HSE06 hybrid DFT predicts that Ca2MnF6 (calcium manganese fluoride) (No. 136) has a calculated minimum vertical gap between the valence and conduction bands of 5.59 eV.